Calculated properties

MgY2Ca (P4/mmm); DFT (r2SCAN); 450 nm reflectance: 56 %; 550 nm reflectance: 57 %; 633 nm reflectance: 60 %; 650 nm reflectance: 60 %
non-crystalline SiYAlOx (Si:Y:Al = 56:36:8); DFT (r2SCAN) (remark: a learned potential made the glass); static relative permittivity: 8.974
SiS2 (Pna21), temperature: 300; DFT (r2SCAN); κ_L along the highest-κ direction at 300 K (r2SCAN, BTE): 8.33 W/m-K; mean κ_lat at 300 K with no phonon–isotope scattering (r2SCAN phonon BTE): 7.18 W/m-K; relative weight of four-phonon processes in the scattering of heat-conducting phonons at 300 K (r2SCAN Boltzmann transport): 13.3 %; Λ_50 at 300 K (phonon BTE, r2SCAN): 49.0 nm; lattice thermal conductivity along the a axis at 300 K from the Boltzmann transport equation with r2SCAN: 7.13 W/m-K; phonon thermal conductivity along b at 300 K from r²SCAN Boltzmann transport calculations: 5.83 W/m-K
TaFe3 (Pm-3m); r2SCAN+SOC; DOS within ~0.2 eV of E_F: 0.849 states/eV per atom; maximum spin magnetic moment on a single atom: 1.917 μ_B; largest absolute orbital contribution to an atom's magnetic moment: 0.090 μ_B
InBi2ScO6 (R3); HSEsol; calculated band gap: 4.01 eV
beta-magnesium molybdate; DFT (r2SCAN); density-of-states mass of conduction electrons: 4.3 m0; effective density of states in the conduction band at 300 K: 2.3e+20 cm^-3; E_CB2 − E_CB1: 0.04 eV; hole effective mass m_h*: 7.1 m0; hole density-of-states effective mass: 8.0 m0; N_V (300 K): 5.6e+20 cm^-3
InScSe2 (R-3m), holes; r2SCAN with spin–orbit coupling (remark: The undoped crystal's own electrons and holes change the coefficient by 10 μV/K or more up to 10¹⁹ per cm³ at 600 K and up to 10¹⁹ at 900 K, and the second set's often at heavier doping and lower temperature too. Those values hang on the gap, and on giving electrons and holes the same relaxation time. r2SCAN usually makes a gap too narrow. HSE06 gives these bands a gap of 0.44 eV); 300 K Seebeck coefficient when doped to 1e+18 carriers per cubic centimeter: 306 μV/K; 300 K Seebeck coefficient when doped to 1e+19 carriers per cubic centimeter: 138 μV/K; 300 K Seebeck coefficient when doped to 1e+20 carriers per cubic centimeter: 37 μV/K
CuSmO3 (Pm-3m); PBEsol+DMFT; largest screened d-shell local moment in the paramagnetic phase: 0.091 μ_B; largest unscreened (instantaneous) d-shell local moment: 0.947 μ_B; quasiparticle mass enhancement factor m*/m_b: 1.288
YPd2Pt3 (P6/mmm); DFT (r2SCAN); shear elastic modulus: 72.1 GPa; elastic modulus (E): 191 GPa; Poisson coefficient: 0.33; volumetric mass density: 13.7 g/cm3; bulk modulus of elasticity: 186 GPa; universal elastic anisotropy (A_U): 0.15
YSi3 (I4/mmm), (110) surface, ending in half a plane of YSi2 over Si; DFT (r2SCAN); specific surface energy: 1.10 J/m²
Zr4TiRh5 (P4/mmm); DFT (r2SCAN); spectral position of the reflectivity minimum: 480 nm; reflectance at the dip: 42 %
Cu5Au (P4/mmm); DFT (r2SCAN); DOS within ~0.2 eV of E_F: 0.283 states/eV per atom; free-carrier plasma energy averaged over all directions: 8.274 eV; Drude ħω_p (ab-plane component): 8.218 eV; intraband plasma frequency ω_p (E ∥ c): 8.386 eV; ⟨ρλ⟩ (orientational average): 7.790 10⁻¹⁶ Ω m²; basal-plane ρλ: 7.602 10⁻¹⁶ Ω m²
RuK4O5 (C2); hybrid DFT (HSE06); calculated band gap: 2.66 eV
U3Sb4 (I-43d); r2SCAN+rVV10 (remark: has imaginary modes); maximum imaginary frequency in the phonon spectrum (given as negative): -48 cm⁻¹; highest phonon frequency ω_max: 152 cm⁻¹
Nb3Si4C7 (R3m); DFT (r2SCAN); calculated band gap: 0.00 eV
RuMnBaO6 (P312); r2SCAN+U shifted to the HSE06 gap; refractive index n (λ → ∞): 2.75; clamped-ion dielectric permittivity ε(∞): 7.54; real refractive index (589 nm): 1.77; zero-frequency electronic birefringence Δn(0): 0.675; 589 nm birefringence: 0.694; photon energy hν at the 1 per micron onset of direct absorption: 1.36 eV
zinc iron oxide (P3m1); r2SCAN+U; VBM offset between the two spin channels: 0.07 eV; onset of opposite-spin states above the bottom of the conduction band: 0.10 eV
Y2Sb2O (C2/m); r2SCAN+rVV10; ħω_p: 1.97 eV; root mean square (RMS) electron velocity on the Fermi surface: 4.56 ×10⁵ m/s; λ × ρ_0: 61.8 ×10⁻¹⁶ Ω m²; minimum plasma energy ħω_p: 0.78 eV; ħω_p (max): 2.56 eV; ρ_0λ along the best axis: 39.7 ×10⁻¹⁶ Ω m²
In2Cu2PdNiHf2 (P-4m2); DFT (r2SCAN) (remark: metallic, and in good metals electrons carry most of the heat); Pugh's ratio B/G: 2.85; longitudinal wave velocity: 4.39 km/s; shear wave velocity: 2.15 km/s; v_m: 2.41 km/s; characteristic Debye temperature Θ: 284 K; theoretical minimum κ_L: 0.76 W/m-K
CdMgGe2As4 (I-4); r2SCAN+rVV10 and r2SCAN; maximum longitudinal piezoelectric coefficient e_33*: 0.07 C/m2; max. longitudinal piezo coefficient d: 1.0 pC/N; largest shear piezoelectric strain coefficient: 2.3 pC/N; hydrostatic charge coefficient d_h (absolute value): 0.0 pC/N; piezoelectric voltage constant g_33 maximized over crystal orientation: 8.4 mV m/N; maximum k_t²: 0.0 %
C14H12Ag2N2O4 (C2/c); r2SCAN+rVV10; electron occupation of the 4d subshell per silver atom: 9.8; occupied Ag 4d band center relative to the valence band maximum: -2.33 eV; electron occupation of the 2p subshell per carbon atom: 2.7; occupied C 2p band center relative to the valence band maximum: -5.60 eV; electron occupation of the 2p subshell per oxygen atom: 4.7; occupied O 2p band center relative to the valence band maximum: -3.96 eV
In2SnS (I-42d); r2SCAN+rVV10; volumetric mass density: 5.17 g/cm3; E_compound − E_competing phases: 80 meV/atom; cohesive energy: 3.24 eV per atom; electronic DOS g(E_F): 0.00 per eV per atom
film of V3Pd on InAlAs2(001); r2SCAN with HSE06 band edges (remark: this method failed its lab check); n-type Schottky barrier: 0.60 eV; p-type Schottky barrier: 0.76 eV
cobalt phosphosulphide (Pca21); DFT (r2SCAN); NLO coefficient d_powder: 22.6 pm/V; largest second-harmonic generation d coefficient for all-parallel polarisations: 45.1 pm/V; Miller's ratio: 0.006 pm/V
NiBiAgTe3 (Pnma); r2SCAN+rVV10; ħω_p: 1.66 eV; root mean square (RMS) electron velocity on the Fermi surface: 3.58 ×10⁵ m/s; λ × ρ_0: 73.2 ×10⁻¹⁶ Ω m²; minimum plasma energy ħω_p: 1.24 eV; ħω_p (max): 2.04 eV; ρ_0λ along the best axis: 50.5 ×10⁻¹⁶ Ω m²
NbTaP2 (Pmm2), biaxial ε_∥ = +0.75%, (010) plane; HSE12s; calculated band gap: 0.00 eV
Na8GeAs4 (Fd-3m), self-trapped electron; DFT (r2SCAN) (remark: no self-trapped carrier was found); self-trapping energy: 0.00 eV
iridium diphosphide (Fdd2); hybrid DFT (HSE06); calculated smallest direct band-gap energy E_g,dir: 1.67 eV
Hf2RbBr9 (P2/c); r2SCAN+rVV10; volumetric mass density: 4.97 g/cm3; E_compound − E_competing phases: 3 meV/atom; cohesive energy: 3.97 eV per atom
PtNa3O4 (P2/c); hybrid DFT (HSE06); calculated smallest direct band-gap energy E_g,dir: 1.10 eV
Bi2CaBa2 (Cmc21), carbon substitutional on bismuth, Wyck. 4a, frac. coords. 0 0.18 0.74, most defect-favoring growth limit; r2SCAN+rVV10 with HSE06 band edges; formation energy with the Fermi level at midgap: 3.27 eV
Bi2MgCaCs2 (P-4m2); DFT (r2SCAN); hole effective mass (harmonic mean over directions): 0.730 m0